Computed values

r2SCAN+rVV10 gives monoclinic ZrCs4Te3Se in P21/m a V/N of 45 Å^3/atom.
r2SCAN predicts that monoclinic Fe5Rb2O8 in C2 has a V/N of 17 Å^3/atom.
PBEsol gives orthorhombic Sn4InNbTh3 in Cmcm a V/N of 26 Å^3/atom.
r2SCAN gives rhombohedral BC2N in R3m a V/N of 6 Å^3/atom.
PBE predicts that rhombohedral Mn4Si3S in R3 has a V/N of 11 Å^3/atom.
r2SCAN+U+rVV10 predicts that monoclinic MnTlF4 in C2/c has a V/N of 15 Å^3/atom.
r2SCAN gives trigonal NiRe2Ti3 in P-3m1 a V/N of 14 Å^3/atom.
r2SCAN+D4 predicts that tetragonal GaPBr4Cl4 in I-4 has a V/N of 32 Å^3/atom.